{"formula": "TaNiPtCu", "sg": "I-4m2", "xc": "r²SCAN", "average QTAIM charge of Ta [e]": 1.52, "average QTAIM charge of Ni [e]": -0.21, "average QTAIM charge of Pt [e]": -1.21, "average QTAIM charge of Cu [e]": -0.10}